Simulation summary

Within WC, Ba2FeTaO6 (P4/mmm) (remark: not the ground state) is found to have a magnetic moment of 4.18 μB per formula unit. matlockite-type SrBrF (P4/nmm, tetragonal) was studied in rev-vdW-DF2, where its magnetic moment equals 0.00 μB/formula unit. VIr2B2 (Cc) was studied in r2SCAN (remark: the magnetic order is undecided), where its net moment equals 0.00 μB per formula unit. m-HfO$_2$ was studied in r2SCAN, where its magnetic moment equals 0.00 μB per formula unit. MnAlSi (P4/nmm, tetragonal) was studied in r2SCAN, where its net moment equals 2.1 μB/formula unit. Within r2SCAN, La$_4$PtO$_5$ (P$\bar{3}$m1, trigonal) is found to have a magnetic moment of 0.00 μB/formula unit. SrCrHO$_2$ (P3$_1$21, trigonal) was studied in PBE, where its magnetic moment per formula unit equals 0.00 μB. CrP$_4$ (C2/c, monoclinic) was studied in revPBE+D3, where its net magnetic moment per formula unit equals 0.00 μB.